Simulation summary

According to BLYP, Mn1 Pt1 Sb1 (F4̄3m) has a magnetic moment per formula unit of 4.02 μB.